First-principles data

Within DFT-r2SCAN, ScZrCN in R3m is found to have a mass per unit volume of 5.45 g/cm3, a crystal binding energy relative to isolated atoms of 7.01 eV per atom and a DOS(EF) of 0.077 per eV per atom.

CsCoI4 in P-1, #2 was studied in r²SCAN+U+rVV10, where its mass per unit volume equals 4.65 g/cm3 and its energy relative to competing phases equals 56 meV/atom.

BaOs2Ge2 in I4/mmm was studied in r²SCAN+rVV10, where its mass per unit volume equals 10.72 g/cm3, its energy relative to competing phases equals 182 meV/atom, its crystal binding energy relative to isolated atoms equals 5.71 eV per atom and its DOS(EF) equals 0.52 per eV per atom.

CaAlO(BO3) in Ccc2, #37 was studied in DFT-r2SCAN, where its mass per unit volume equals 2.61 g/cm3, its energy relative to competing phases equals 10 meV/atom and its crystal binding energy relative to isolated atoms equals 6.46 eV per atom.